β-MnO2 in P4_2/mnm, No. 136, at 600 K; r2SCAN+U; 50% thermal conductivity accumulation frequency 160 cm⁻¹; 90% thermal conductivity accumulation frequency 342 cm⁻¹
Ba2MgP2 in Cmc21, at 600 K; r2SCAN+rVV10; 50% thermal conductivity accumulation frequency 43 cm⁻¹; 90% thermal conductivity accumulation frequency 166 cm⁻¹